| compound | symmetry | functional | result |
|---|---|---|---|
| MgMnFeS3 | R3m | r²SCAN+rVV10 | unit cell volume (hexagonal axes, Z = 9) 896.4 Å³; volume per atom 16.60 Å³ |
| Pt$_2$RbB | P4/mmm | GGA-PBEsol | unit cell volume (Z = 1) 91.92 Å³ |